Calculated properties

Compound; Space group; Functional; Result
Ba3SrZn3F14; No. 157; SevenNet-0+D3(BJ) (machine-learned potential); "conventional cell volume (Z = 1) 322.0 Å³; volume per atom 15.33 Å³"
CsCl-type YAu; -; DFT (PBEsol); conventional cell volume (2 atoms) 44.80 Å³